Compound, Symmetry, Theory, Remark, Result
Hf2SiN4, Fd-3m, rSCAN, -, conventional cell volume (56 atoms) 645.0 Å³
lanthanum silver antimonide (LaAgSb), P6_3/mmc, r2SCAN, -, conventional cell volume (6 atoms) 161.3 Å³
SnAl2, P6222, PBEsol, -, conventional cell volume 181.4 Å³; number of formula units Z 3
CsCl-type YCu, -, RPBE, -, conventional cell volume (Z = 1) 43.70 Å³; volume per atom 21.85 Å³
sodium rubidium tantalum sulfide (NaRbTa2S4), P-3m1, PBEsol, -, conventional cell volume 150.6 Å³; number of formula units Z 1; volume per atom 18.83 Å³
intermetallic ZnCuAl, Ama2, GAM, -, conventional cell volume 169.1 Å³; number of atoms in the cell 12
BeSiBiP, Cc, r2SCAN, -, conventional cell volume 340.0 Å³; number of formula units Z 4
hafnium titanium silicide (HfTiSi4), P2/c, MACE-MPA-0 (machine-learned potential), -, conventional cell volume (12 atoms) 181.4 Å³
wolframite-type ScTaO4, -, PBEsol, -, conventional cell volume 138.5 Å³; number of atoms in the cell 12
aluminum tungsten oxide (AlWO4), P2_1/c, r²SCAN+U, -, conventional cell volume (24 atoms) 237.6 Å³; volume per atom 9.900 Å³
Ge2SnS2Te, P-3m1, PET-OMAD-S (machine-learned potential), -, conventional cell volume (6 atoms) 136.4 Å³; volume per atom 22.74 Å³
magnesium boride (Mg2B), P-3m1, r2SCAN, -, conventional cell volume (6 atoms) 95.22 Å³; volume per atom 15.87 Å³
ST12 Ge, -, r²SCAN+rVV10, -, conventional cell volume (12 atoms) 246.7 Å³
intermetallic AgAu8Ga2, C2/m, r2SCAN, -, conventional cell volume (22 atoms) 382.1 Å³
Mg2Ir5SiB2, P4/mbm, r2SCAN, -, conventional cell volume (Z = 2) 252.2 Å³
eta-Mn3N2, I4/mmm, PET-OMat-S (machine-learned potential), not the ground state, conventional cell volume 97.01 Å³; number of atoms in the cell 10
C36H34O2, P-1, r²SCAN+rVV10, -, conventional cell volume 629.3 Å³; number of formula units Z 1
lithium aluminum selenide (LiAlSe2), R-3m, PBE+D3(BJ), -, "conventional cell volume (hexagonal axes, Z = 3) 216.4 Å³"
intermetallic NiPbBi2, Pnma, r2SCAN, -, conventional cell volume (Z = 4) 432.8 Å³; volume per atom 27.05 Å³
SnGeSb4Se8, Cm, PET-OMAD-S+D3(BJ) (machine-learned potential), -, conventional cell volume 682.8 Å³; number of formula units Z 2
cesium nickel fluoride (Cs7Ni2F11), I4/mmm, r²SCAN+U, -, conventional cell volume (Z = 2) 836.0 Å³
gadolinium silicide (GdSi), Pnma, PBE, -, conventional cell volume 178.7 Å³; number of atoms in the cell 8
Ag2GaAl3, P-3m1, r2SCAN, -, conventional cell volume 99.18 Å³; number of atoms in the cell 6
Na3AsS4, Pmn2_1, PET-MAD-S 1.6 (machine-learned potential), -, conventional cell volume 431.7 Å³; number of atoms in the cell 16